Computed values

Compound & System & lab value & Theory & Calculated electronic gap of the paramagnetic phase from dynamical mean-field theory applied to the frontier bands [eV] & Quasiparticle mass renormalisation factor from DMFT in the frontier-band subspace & γ$_{DMFT}$ per f.u. in the frontier-band model [mJ/(mol K²)] & Screened local moment along a single axis in paramagnetic frontier-band DMFT [Bohr magnetons] & Instantaneous m$_{loc}$ along one axis (DMFT, frontier bands) [Bohr magnetons] \\
\hline
spinel V$_{2}$LiO$_{4}$ & kelvin: 600 & V2LiO4 (spinel, Fd-3m): Sommerfeld coefficient 399.7 mJ/(mol K²) (approximate, low-temperature heavy-fermion state, specific heat) & PBEsol+DMFT on the frontier bands at 600 K, paramagnetic & 0.0 & 5.4 & 197.6 & 1.3 & 1.47 \\